| compound | space group | functional | result |
|---|---|---|---|
| BCuS2 | P21 | r²SCAN | elastic tensor component C44 31.9 GPa; elastic tensor component C55 24.8 GPa; elastic tensor component C66 41.1 GPa; elastic tensor component C15 -3.3 GPa; elastic tensor component C25 8.0 GPa; elastic tensor component C35 23.2 GPa |
| Rh3SrZn2 | P6/mmm | r²SCAN | elastic tensor component C11 182 GPa; elastic tensor component C12 94.2 GPa; elastic tensor component C13 90.8 GPa; elastic tensor component C33 238 GPa; elastic tensor component C44 59.5 GPa |
| C12H11NO3S2 | P21 | r2SCAN+rVV10 | elastic tensor component C46 1.1 GPa |
| cuprous sulfate | Fddd | r2SCAN+rVV10 | elastic tensor component C11 54.2 GPa; elastic tensor component C12 73.7 GPa; elastic tensor component C13 40.2 GPa; elastic tensor component C22 380 GPa; elastic tensor component C23 72.7 GPa; elastic tensor component C33 62.1 GPa |
| CsS4TlW | P21/m | r2SCAN+rVV10 | elastic tensor component C46 0.7 GPa |
| Ba3Rh2HfO9 | P-3m1 | r²SCAN | elastic tensor component C11 292 GPa; elastic tensor component C12 118 GPa; elastic tensor component C13 110 GPa; elastic tensor component C33 294 GPa; elastic tensor component C44 78.5 GPa; elastic tensor component C14 8.6 GPa |
| O7Te3Tl2 | P-1 | r²SCAN | elastic tensor component C24 0.7 GPa; elastic tensor component C25 -0.1 GPa; elastic tensor component C26 2.0 GPa; elastic tensor component C34 2.9 GPa; elastic tensor component C35 -0.2 GPa; elastic tensor component C36 0.0 GPa |
| AuBi2 | Pa-3 | r2SCAN+rVV10 | elastic tensor component C11 109 GPa; elastic tensor component C12 57.6 GPa; elastic tensor component C44 16.4 GPa |
| BaNb2N4 | Cc | r²SCAN | elastic tensor component C44 30.4 GPa; elastic tensor component C55 31.0 GPa; elastic tensor component C66 22.3 GPa; elastic tensor component C15 3.2 GPa; elastic tensor component C25 -3.6 GPa; elastic tensor component C35 -0.2 GPa |
| RhSbSe3 | Pnma | r²SCAN | elastic tensor component C11 55.5 GPa; elastic tensor component C12 34.2 GPa; elastic tensor component C13 27.9 GPa; elastic tensor component C22 126 GPa; elastic tensor component C23 29.1 GPa; elastic tensor component C33 65.8 GPa |
| CaMo2O4 | Pmmn | r2SCAN+U | elastic tensor component C11 153 GPa; elastic tensor component C12 70.1 GPa; elastic tensor component C13 76.8 GPa; elastic tensor component C22 217 GPa; elastic tensor component C23 77.7 GPa; elastic tensor component C33 177 GPa |
| Mo2Nb3W2 | P-1 | r²SCAN | elastic tensor component C44 90.0 GPa; elastic tensor component C55 110 GPa; elastic tensor component C66 109 GPa; elastic tensor component C14 1.2 GPa; elastic tensor component C15 1.2 GPa; elastic tensor component C16 -3.7 GPa |
| MgCu8In3 | R3m | r²SCAN | elastic tensor component C11 191 GPa; elastic tensor component C12 84.9 GPa; elastic tensor component C13 76.8 GPa; elastic tensor component C33 191 GPa; elastic tensor component C44 43.0 GPa; elastic tensor component C14 -6.8 GPa |
| CrGa2Ti8 | Immm | r²SCAN | elastic tensor component C11 228 GPa; elastic tensor component C12 69.5 GPa; elastic tensor component C13 63.8 GPa; elastic tensor component C22 146 GPa; elastic tensor component C23 67.6 GPa; elastic tensor component C33 180 GPa |
| Sb3Sn4 | R-3m | r2SCAN+rVV10 | elastic tensor component C11 90.6 GPa; elastic tensor component C12 27.4 GPa; elastic tensor component C13 32.1 GPa; elastic tensor component C33 72.7 GPa; elastic tensor component C44 36.7 GPa; elastic tensor component C14 12.0 GPa |
| Mg11SrZn | C2/m | r²SCAN | elastic tensor component C44 36.5 GPa; elastic tensor component C55 23.1 GPa; elastic tensor component C66 22.4 GPa; elastic tensor component C15 0.0 GPa; elastic tensor component C25 -3.9 GPa; elastic tensor component C35 1.0 GPa |
| rubidium metaphosphate | P21/c | r²SCAN | elastic tensor component C46 10.7 GPa |
| Ga2Pd5 | Pnma | r²SCAN | elastic tensor component C44 64.4 GPa; elastic tensor component C55 45.7 GPa; elastic tensor component C66 68.7 GPa |
| CaSc3Se4 | Cmmm | r²SCAN | elastic tensor component C44 30.9 GPa; elastic tensor component C55 79.2 GPa; elastic tensor component C66 31.3 GPa |
| SeS | C2 | r2SCAN+rVV10 and r2SCAN | elastic tensor component C11 17.3 GPa; elastic tensor component C12 2.0 GPa; elastic tensor component C13 14.2 GPa; elastic tensor component C22 31.5 GPa; elastic tensor component C23 -1.7 GPa; elastic tensor component C33 20.6 GPa |
| Sr2FeWO6 | P21/c | r2SCAN+U | elastic tensor component C44 62.4 GPa; elastic tensor component C55 55.4 GPa; elastic tensor component C66 46.9 GPa; elastic tensor component C15 -17.0 GPa; elastic tensor component C25 -2.1 GPa; elastic tensor component C35 9.4 GPa |
| Ba2CFe4P3 | Amm2 | r²SCAN | elastic tensor component C44 39.4 GPa; elastic tensor component C55 38.6 GPa; elastic tensor component C66 66.5 GPa |
| GaNiY | P63/mmc | r²SCAN | elastic tensor component C11 155 GPa; elastic tensor component C12 104 GPa; elastic tensor component C13 75.4 GPa; elastic tensor component C33 89.9 GPa; elastic tensor component C44 46.4 GPa |
| MgNiCo2O6 | P-1 | r2SCAN+U | elastic tensor component C45 -1.0 GPa; elastic tensor component C46 -3.2 GPa; elastic tensor component C56 19.4 GPa |
| PdSi3Zr | P2/m | r²SCAN | elastic tensor component C44 88.3 GPa; elastic tensor component C55 78.3 GPa; elastic tensor component C66 69.1 GPa; elastic tensor component C15 -21.7 GPa; elastic tensor component C25 11.8 GPa; elastic tensor component C35 -11.8 GPa |
| CrNi3P4 | Pm | r²SCAN | elastic tensor component C11 299 GPa; elastic tensor component C12 88.9 GPa; elastic tensor component C13 114 GPa; elastic tensor component C22 194 GPa; elastic tensor component C23 69.9 GPa; elastic tensor component C33 239 GPa |
| Sc3Rh2 | P4/mmm | r²SCAN | elastic tensor component C11 197 GPa; elastic tensor component C12 74.0 GPa; elastic tensor component C13 80.4 GPa; elastic tensor component C33 128 GPa; elastic tensor component C44 54.7 GPa; elastic tensor component C66 42.8 GPa |
| dicesium trisulfide | Cmc21 | r2SCAN+rVV10 and r2SCAN | elastic tensor component C44 6.7 GPa; elastic tensor component C55 9.8 GPa; elastic tensor component C66 11.9 GPa |
| MgAlCrS4 | Imma | r²SCAN | elastic tensor component C11 156 GPa; elastic tensor component C12 45.0 GPa; elastic tensor component C13 66.7 GPa; elastic tensor component C22 166 GPa; elastic tensor component C23 67.7 GPa; elastic tensor component C33 138 GPa |
| C12H12CuN2O6 | Cc | r2SCAN+rVV10 | elastic tensor component C11 29.1 GPa; elastic tensor component C12 26.9 GPa; elastic tensor component C13 26.7 GPa; elastic tensor component C22 78.1 GPa; elastic tensor component C23 49.3 GPa; elastic tensor component C33 47.1 GPa |
| ZrF4·3H2O | P21/c | r2SCAN+rVV10 | elastic tensor component C11 99.9 GPa; elastic tensor component C12 20.2 GPa; elastic tensor component C13 22.1 GPa; elastic tensor component C22 47.4 GPa; elastic tensor component C23 29.8 GPa; elastic tensor component C33 58.2 GPa |
| BrClP2Sr4 | P2/m | r2SCAN+rVV10 | elastic tensor component C44 22.2 GPa; elastic tensor component C55 22.1 GPa; elastic tensor component C66 26.2 GPa; elastic tensor component C15 -3.0 GPa; elastic tensor component C25 2.9 GPa; elastic tensor component C35 0.1 GPa |